Calculated properties

formula; space group; case; theory; remark; result
ZnSnAs0.75P1.25; I-42d; random alloy; r²SCAN+rVV10; -; "mixing enthalpy ΔH_mix 3.8 meV/atom; interaction parameter Ω 0.033 eV per shared site; calculated density 4.97 g/cm3; V/V_Vegard − 1 -0.1 %"
Ti1.5Ta1.5AlC2; P63/mmc; random alloy; r2SCAN meta-GGA; -; "mixing enthalpy ΔH_mix -30.5 meV/atom; interaction parameter Ω -0.244 eV per shared site; calculated density 8.44 g/cm3; V/V_Vegard − 1 0.0 %"
Cu2HgSiSe3.583S0.417; Pmn21; randomly mixed alloy; r2SCAN meta-GGA; -; "mixing enthalpy ΔH_mix 2.2 meV/atom; interaction parameter Ω 0.048 eV per shared site; calculated density 6.11 g/cm3; V/V_Vegard − 1 0.0 %"
Ba2Sn0.722Zr0.278O4; I4/mmm; randomly mixed alloy; r2SCAN meta-GGA; -; "mixing enthalpy ΔH_mix -2.7 meV/atom; interaction parameter Ω -0.093 eV per shared site; calculated density 6.44 g/cm3; V/V_Vegard − 1 -0.1 %"
Co0.733Rh0.267Ga; Pm-3m; randomly mixed alloy; r2SCAN meta-GGA; -; "mixing enthalpy ΔH_mix 12.3 meV/atom; interaction parameter Ω 0.126 eV per shared site; calculated density 9.52 g/cm3; V/V_Vegard − 1 0.9 %"
Nb0.233Ni0.767B; Cmcm; randomly mixed alloy; r2SCAN meta-GGA; The cell didn't keep the structure that is given, since its atoms moved up to 1.1 Å from their sites, so its values are those of a distorted form; "mixing enthalpy ΔH_mix 111.2 meV/atom; interaction parameter Ω 1.243 eV per shared site; calculated density 7.22 g/cm3; V/V_Vegard − 1 3.1 %"
Zr0.5La0.5Ge; Pnma; random alloy; r2SCAN meta-GGA; -; "mixing enthalpy ΔH_mix 111.1 meV/atom; interaction parameter Ω 0.889 eV per shared site; total spin moment per atom 0.00 μB/atom; calculated density 6.80 g/cm3; V/V_Vegard − 1 1.2 %"
Ge0.933Pt0.067Te; R3m; random alloy; r²SCAN+rVV10; -; "mixing enthalpy ΔH_mix 26.2 meV/atom; interaction parameter Ω 0.843 eV per shared site; calculated density 6.57 g/cm3; V/V_Vegard − 1 -1.4 %"
Ba3Ta2.5Nb2.5O15; P4/mbm; randomly mixed alloy; r2SCAN meta-GGA; -; "mixing enthalpy ΔH_mix -2.7 meV/atom; interaction parameter Ω -0.050 eV per shared site; calculated density 6.97 g/cm3; V/V_Vegard − 1 0.0 %"